{"formula": "GeSb4STe6", "sg": "#164", "xc": "r2SCAN+rVV10", "cell volume [Å³]": 366.7, "number of atoms in the cell": 12}
{"formula": "KEuSiS4", "sg": "P21", "xc": "r2SCAN meta-GGA", "cell volume (14 atoms) [Å³]": 361.3}
{"formula": "Ti2Pt2GaSb", "sg": "#122", "xc": "PET-OMat-S+D3(BJ) (machine-learned potential)", "cell volume (Z = 4) [Å³]": 442.4, "volume per atom [Å³]": 18.43}
{"formula": "SrCa(O2)2", "sg": "C2", "xc": "r2SCAN+rVV10", "cell volume [Å³]": 163.8, "number of formula units Z": 2}
{"formula": "AgRhCo4Al6", "sg": "#139", "xc": "GGA-PBEsol", "cell volume (24 atoms) [Å³]": 295.2}
{"formula": "HfZrAl4", "sg": "#216", "xc": "MS-B86bl", "cell volume [Å³]": 420.8, "number of formula units Z": 4, "volume per atom [Å³]": 17.53}
{"formula": "Mn2Fe2Se5", "sg": "#1", "xc": "r2SCAN meta-GGA", "cell volume [Å³]": 461.5, "number of atoms in the cell": 18, "volume per atom [Å³]": 25.64}
{"formula": "Ti2NbHfSi4", "sg": "#47", "xc": "DFT-LDA", "cell volume (8 atoms) [Å³]": 119.2, "volume per atom [Å³]": 14.90}
{"formula": "monoclinic Cu2GeS3", "sg": "Cc", "xc": "revPBE", "cell volume [Å³]": 465.6, "number of atoms in the cell": 24, "volume per atom [Å³]": 19.40}
{"formula": "Ni2BiS", "sg": "#122", "xc": "r2SCAN meta-GGA", "cell volume [Å³]": 288.2, "number of formula units Z": 4}
{"formula": "monoclinic Ga2O3", "xc": "PET-OMat-S+D3(BJ) (machine-learned potential)", "cell volume (20 atoms) [Å³]": 216.0}
{"formula": "Ni2Cu2Sn", "sg": "#107", "xc": "GGA-PBEsol", "cell volume (Z = 2) [Å³]": 128.1}
{"formula": "Ga3AlP2As2", "sg": "#156", "xc": "WC", "cell volume [Å³]": 174.1, "number of formula units Z": 1, "volume per atom [Å³]": 21.76}
{"formula": "LaHg2Bi", "sg": "#123", "xc": "r2SCAN+rVV10", "cell volume (4 atoms) [Å³]": 110.5}
{"formula": "Sc2TeSe3", "sg": "#1", "xc": "PET-OMat-S (machine-learned potential)", "cell volume [Å³]": 317.8, "number of formula units Z": 2}
{"formula": "N", "sg": "#136", "xc": "DFT-LDA", "cell volume [Å³]": 66.62, "number of atoms in the cell": 4}